Simulation summary

## hexagonal SrCuAs(10-12) slab (#194), top layer CuAs, then 2 Sr, from the bulk band edges
HSE06 hybrid DFT results
surface ionization potential (IP): 3.10 eV

## rhombohedral NaPt2S3(0001) slab (#166)
r²SCAN+rVV10 results
surface ionization potential (IP): 4.17 eV

## Na3GeTe3 (P21/c), (010) surface
r2SCAN meta-GGA results
surface ionization potential (IP): 4.64 eV

## orthorhombic BiCuSF2(100) slab (#63), top layer BiCuSF2, then BiCuSF2, from the bulk band edges
HSE06 hybrid DFT results
surface ionization potential (IP): 6.36 eV

## monoclinic BiScSe3(10-1) slab (#11), top layer Se, then Se and Sc, from the bulk band edges
r²SCAN+rVV10 results
surface ionization potential (IP): 5.67 eV

## Ba2Pd(PO4)2 (C2/m), (20-1) surface, ending in Ba over O, from the bulk band edges
r2SCAN meta-GGA results
surface ionization potential (IP): 4.25 eV

## BaMnF4 (Cmc21), (010) surface, ending in F over F and Ba, from the bulk band edges
r²SCAN+U results
surface ionization potential (IP): 5.73 eV

## GaAs (P42/mnm), (100) surface, 6.9 Å film
PBEsol+D3(BJ) results
surface ionization potential (IP): 5.13 eV
experimental value: GaAs (F-43m): surface ionisation energy 5.4 eV (single crystal, (100) face, 298 K, photoemission yield spectroscopy)

## AgCuIn2Se4 (I-4), (110) surface, ending in CuInSe2 over Se, from the bulk band edges
r²SCAN+rVV10 results
surface ionization potential (IP): 5.28 eV

## RbLaF4 (Pnma), (100) surface, ending in half a plane of F over F, from the bulk band edges
HSE06 hybrid DFT results
surface ionization potential (IP): 9.53 eV

## hexagonal Ba6Sc2Al3IrO15(0001) slab (#187)
r2SCAN meta-GGA results
surface ionization potential (IP): 2.81 eV

## BaSrMgAs2 (Cmc21), (130) surface
r²SCAN+rVV10 results
surface ionization potential (IP): 3.18 eV